According to SevenNet-l3i5 (machine-learned potential), CoAgCuPd (P3m1) has a unit cell volume (12 atoms) of 187.2 Å³ and a volume per atom of 15.60 Å³.

According to HSE06+D3(BJ), TeBiBr (P3m1) has a unit cell volume of 98.53 Å³, a number of atoms in the cell of 3 and a volume per atom of 32.84 Å³.

At the PBE+D3(BJ) level, GaSbSeTe₂ (R3m) shows a unit cell volume (hexagonal axes, Z = 3) of 405.0 Å³.

At the r2SCAN+rVV10 level, SiCCl₃F₃ (C2/m) shows a unit cell volume of 643.2 Å³ and a number of atoms in the cell of 32.

According to DFT-r2SCAN, AcBiPa₂O₈ (Pmmm) has a unit cell volume (12 atoms) of 170.5 Å³.

At the MACE-MPA-0 (machine-learned potential) level, Co2TiSnO6 (R3) shows a unit cell volume (hexagonal axes) of 337.7 Å³ and a number of atoms in the cell of 30.

According to AFQMC, zinc blende SiC has a unit cell volume (8 atoms) of 82.87 Å³ and a volume per atom of 10.36 Å³.

According to DFT-r2SCAN, Cu₂Al₃ (P-3m1) has a unit cell volume of 72.66 Å³, a number of formula units Z of 1 and a volume per atom of 14.53 Å³.

According to r2SCAN0, Cs₂CuNbSe₄ (Fddd) has a unit cell volume (Z = 8) of 2204 Å³ and a volume per atom of 34.43 Å³.

At the BLYP+U level, Cu₂ZnBr₄ (P-42m) shows a unit cell volume (7 atoms) of 201.3 Å³.

At the r2SCAN+rVV10 level, TiSn₂O₆ (P4₂/mnm) shows a unit cell volume of 206.3 Å³, a number of formula units Z of 2 and a volume per atom of 11.46 Å³.

According to MACE-MPA-0 (machine-learned potential), PbSnS₂ (R-3m) has a unit cell volume (hexagonal axes, Z = 3) of 314.1 Å³.

According to DFT-PBE, TiCuAl (P3m1) has a unit cell volume (3 atoms) of 45.00 Å³.

At the DFT-PBEsol level, Ti₅VAg₈ (Cmmm) (remark: not the ground state) shows a unit cell volume of 456.3 Å³ and a number of formula units Z of 2.

According to DFT-PBEsol, Fe₄Co₄SiGe₃ (Pm) has a unit cell volume of 134.6 Å³ and a number of formula units Z of 1.

According to BEEF-vdW, CSe₂ (Cmce) has a unit cell volume (12 atoms) of 447.0 Å³.

At the PET-OMAD-S+D3(BJ) (machine-learned potential) level, 2H-WS₂ shows a unit cell volume of 99.16 Å³ and a number of atoms in the cell of 6.

According to MACE-MPA-0 (machine-learned potential), KRuO3 (P21/m) has a unit cell volume of 148.4 Å³ and a number of formula units Z of 2.

At the DFT-r2SCAN level, La₅RuS₄ (I4/m) shows a unit cell volume of 521.8 Å³, a number of formula units Z of 2 and a volume per atom of 26.09 Å³.

According to SG4, CaAu₂ (Imma) has a unit cell volume of 260.7 Å³, a number of atoms in the cell of 12 and a volume per atom of 21.73 Å³.

At the HSE06+D3 level, Sb2Se2S (Pnma) shows a unit cell volume (Z = 4) of 498.4 Å³ and a volume per atom of 24.92 Å³.

According to LAK, rutile SnO2 (P42/mnm) has a unit cell volume (Z = 2) of 73.40 Å³.

At the MACE-MPA-0 (machine-learned potential) level, RhSn₂ (I4/mcm) shows a unit cell volume of 241.6 Å³ and a number of atoms in the cell of 12.

At the DFT (LDA) level, Mg₂PdIn (P4/mmm) shows a unit cell volume of 69.92 Å³ and a number of formula units Z of 1.

According to DFT-r2SCAN, NaCdInF₆ (P4₂nm) has a unit cell volume (18 atoms) of 262.3 Å³.

At the DFT-r2SCAN level, La3Zn2 (Immm) shows a unit cell volume (Z = 2) of 282.5 Å³.

According to HSE06+D3, C₁₁H₂₄Cl₆In₂Te₂ (P-1) has a unit cell volume (90 atoms) of 1235 Å³ and a volume per atom of 13.72 Å³.

According to DFT-r2SCAN, NiRh₃Zr₈ (P422) has a unit cell volume of 233.1 Å³ and a number of formula units Z of 1.

At the optB88-vdW level, ordered PtS₀.₅Se₁.₅ (Pm) (remark: doubtful: it relaxed to a cell whose proportions differ from the given one's by over 8%) shows a unit cell volume of 129.0 Å³ and a number of atoms in the cell of 6.

According to DFT-r2SCAN, ordered ScTe₀.₅Se₀.₅ (P4/mmm) has a unit cell volume of 92.67 Å³ and a number of atoms in the cell of 4.

At the DFT-r2SCAN level, Y₃P₂Se (Immm) shows a unit cell volume (12 atoms) of 278.4 Å³.

According to DFT-r2SCAN, CsCaPO₄ (P2₁/m) has a unit cell volume (Z = 2) of 240.7 Å³.